Calculated properties

At the SevenNet-0 (machine-learned potential) level, cubic Zn$_{3}$CuS$_{4}$ [P$\bar{4}$3m] shows a cell volume V of 158.4 Å³ and a number of atoms in the cell of 8.
At the r2SCAN level, Ni8Os6Be15 [Fm-3m] shows a cell volume V (Z = 4) of 1086 Å³.
According to r2SCAN, monoclinic Rh$_{6}$VO$_{4}$(PO$_{4}$)$_{5}$ [C2] has a cell volume V of 892.8 Å³ and a number of atoms in the cell of 72.
According to r2SCAN, monoclinic YPd$_{8}$Ag$_{2}$ [C2/m] has a cell volume V (22 atoms) of 355.5 Å³.